## At1 Br5 K2 (P-1)
r²SCAN+rVV10 shifted to the HSE06 gap results
calculated excess of the optical onset over the energy gap: 0.01 eV
energy at which direct absorption first reaches 10 per micrometre: 2.48 eV
589 nm absorption coefficient due to k-conserving transitions: 0.00 per μm
theoretical maximum power conversion efficiency of a 0.5 μm thick solar cell from direct absorption: 12.8 %

## non-crystalline (HfO2)0.578(SiO2)0.353(Al2O3)0.07
r²SCAN+rVV10 results
remark: a learned potential made the glass
Cahill-Pohl minimum thermal conductivity at 300 K: 0.89 W/m-K
κ_min (Cahill-Pohl, high-T limit): 0.98 W/m-K
compressional wave velocity: 4.71 km/s
shear wave speed: 2.59 km/s

## Rb2Cu(H2P2O7)2·2H2O (P-1)
r2SCAN meta-GGA results
elastic tensor component C24: 5.2 GPa
elastic tensor component C25: 1.9 GPa
elastic tensor component C26: -1.8 GPa
elastic tensor component C34: 5.1 GPa
elastic tensor component C35: 4.7 GPa
elastic tensor component C36: 0.9 GPa

## Ca1 F6 Te1 (Fm-3m)
HSE06 hybrid DFT results
calculated smallest valence-to-conduction band separation at the same k-point: 5.75 eV
calculated SOC-corrected band gap: 5.41 eV
calculated lowest direct energy gap with spin–orbit effects: 5.41 eV

## CrV3S6 (P-1)
r2SCAN meta-GGA results
ρλ figure of merit along the worst transport axis: 148 ×10⁻¹⁶ Ω m²

## Hf2 Ir1 Rh1 (Cmcm)
r2SCAN meta-GGA results
Drude plasma energy ħΩ_p: 3.88 eV
square root of the mean-square Fermi velocity: 5.59 ×10⁵ m/s
ρ_0 × λ: 19.1 ×10⁻¹⁶ Ω m²
minimum plasma frequency: 2.11 eV
max. plasma freq.: 5.27 eV
resistivity × MFP along the best axis: 10.6 ×10⁻¹⁶ Ω m²

## O1 Sb2 Y2 (C2/m)
r²SCAN+rVV10 results
bare Drude plasma energy: 1.98 eV
lowest bare plasma energy over all polarisations: 0.78 eV
lowest plasmon energy ħω_pl: 14.73 eV
percentage of solar radiation absorbed by an opaque slab: 62 %
daylight transmittance of a 10 nm film: 38 %
hyperbolic bandwidth: 0.26 eV

## HfO2 with a NiZr metal gate
r2SCAN meta-GGA results
remark: a learned potential made the glass
workfunction of the detached gate metal: 3.384 eV
work of adhesion W_ad for rigid separation: 3.513 J/m²

## Mn1 Pd2 (P-3m1)
r2SCAN meta-GGA results
crystal density: 9.94 g/cm3
energy above the convex hull of competing phases: 121 meV/atom
cohesive energy E_c: 4.14 eV per atom
D(E_F): 0.40 per eV per atom

## Al1 As7 Ga2 In5 P1 (Pm)
DFT (PBEsol) results
V/N: 25.7 Å³/atom

## Br1 H2 Pr1 (R-3m)
r²SCAN+rVV10 shifted to the HSE06 gap results
index of refraction at 589 nm for light polarized perpendicular to the c-axis: 2.48
n_c(589 nm): 2.22

## PuMgRuRh (F-43m)
r2SCAN meta-GGA results
DOS at the Fermi level: 1.29 per eV per atom

## sodium tellurate (I4/mmm)
r²SCAN+D3(BJ) results
lowest ω_opt(Γ) (< 0 if imaginary): 67.20 cm⁻¹
mean high-frequency relative permittivity: 3.110
isotropically averaged refractive index n(λ → ∞): 1.764
birefringence Δn (n_e − n_o): -0.103

## B4 Ru1 Y1 (Pbam)
r2SCAN meta-GGA results
heat of formation: -0.69 eV per atom

## Ba1 F8 Na2 U1 (P1)
r²SCAN+U results
Ba-site V_zz: 8.05 ×10²¹ V/m²
EFG asymmetry parameter η at the Ba site: 0.41
unsigned quadrupole coupling constant (QCC) of Ba: 45.9 MHz
highest zero-field quadrupole resonance frequency of the Ba nuclei: 23.6 MHz

## Ga1 Sb1 Ti6 (Amm2)
r2SCAN meta-GGA results
Drude plasma energy ħΩ_p: 1.77 eV
square root of the mean-square Fermi velocity: 1.73 ×10⁵ m/s
ρ_0 × λ: 28.9 ×10⁻¹⁶ Ω m²
minimum plasma frequency: 1.67 eV
max. plasma freq.: 1.86 eV
resistivity × MFP along the best axis: 26.8 ×10⁻¹⁶ Ω m²